{"formula": "orthorhombic ordered Ba0.5Sr0.5Si6", "sg": "Amm2", "xc": "LAK", "calculated E_gap [eV]": 0.0}
{"formula": "ThPSe", "sg": "P4/nmm", "xc": "DFT-r2SCAN", "density ρ [g/cc]": 8.07, "cohesive energy Ec [eV atom⁻¹]": 5.59, "total DOS at the Fermi energy [per eV per atom]": 0.20}
{"formula": "orthorhombic SnGeSeTe", "sg": "Pmc21", "case": "two-dimensional (2D) nanosheet, 1L", "xc": "rev-vdW-DF2", "energy of cleavage [J/m²]": 0.5}
{"formula": "Ba-I", "case": "P = 1.5 GPa", "xc": "DFT-PBEsol", "mean density of states in a window of roughly ±0.2 eV centred on EF [states/eV per atom]": 1.165, "average band velocity magnitude at EF [10⁵ m/s]": 4.246, "Drude ħω_p (rms average over x, y and z) [eV]": 3.522, "⟨ρλ⟩ (orientational average) [10⁻¹⁶ Ω m²]": 18.55}
{"formula": "K3ICl4", "sg": "P-3m1", "case": "gap: HSE06, wavelength: 589, thickness: 500", "xc": "PBE with independent particles and HSE06's gap, at 589 nm", "real part of the complex refractive index at 589 nm": 1.69, "birefringence value (Δn) at λ = 589 nm": 0.392}
{"formula": "trigonal lithium scandium zirconium sulfide Li3Sc2Zr2S8", "sg": "P-3m1", "xc": "DFT-r2SCAN", "E_f [eV atom⁻¹]": -1.9}
{"formula": "DyNiGe", "sg": "Pnma", "xc": "DFT-PBE", "density ρ [g/cc]": 9.11, "energy above the lowest-energy combination of other phases [meV atom⁻¹]": -41, "total DOS at the Fermi energy [per eV per atom]": 0.61}
{"formula": "tetragonal tungsten ruthenium nitride WRuN", "sg": "P4/nmm", "xc": "DFT-r2SCAN", "E_f [eV atom⁻¹]": -0.1}